{"formula": "Rh2CuAl4", "sg": "P4/mmm", "xc": "r²SCAN", "⟨V_Bader⟩(Rh) [Å³]": 29.9, "⟨V_Bader⟩(Cu) [Å³]": 14.2, "⟨V_Bader⟩(Al) [Å³]": 7.0}
{"formula": "intermetallic CaCu9Sn2", "sg": "P4/mbm", "case": "Mössbauer hyperfine parameters of 119Sn", "xc": "r²SCAN", "isomer shift at Sn nuclei (CaSnO3 or SnO2 standard) [mm/s]": 1.61, "quadrupole splitting (QS) at the Sn site [mm/s]": 0.43, "Sn-site Vzz [×10²¹ V/m²]": -4.84, "ηQ(Sn)": 0.72}